## monoclinic NbN₂ (P2₁/c, monoclinic)
r²SCAN results
conventional cell volume: 115.0 Å³
number of formula units Z: 4

## orthorhombic TiPtSi (Pnma, orthorhombic)
LDA results
conventional cell volume (Z = 4): 171.2 Å³

## tetragonal Mn₃Ta₂O₈ (I4₁/a, tetragonal)
PBE results
conventional cell volume (Z = 8): 1267 Å³

## TiNiGe half-Heusler
LDA results
conventional cell volume: 169.9 Å³
number of atoms in the cell: 12